Computed values

| formula | space group | method | result |
|---|---|---|---|
| Ag6V2F9 | P-1 | r²SCAN+U | volume of the conventional unit cell 478.7 Å³; number of formula units Z 2; volume per atom 14.08 Å³ |
| cobalt scandium telluride (CoScTe) | F-43m | r²SCAN+rVV10 | cell volume 216.0 Å³; number of formula units Z 4 |